First-principles data

Q: What does HSE12 give for Li7Cu (Fmmm)?
A: The density of states N(E) averaged over approximately E$_{F}$ ± 0.2 eV is 0.353 states/eV per atom.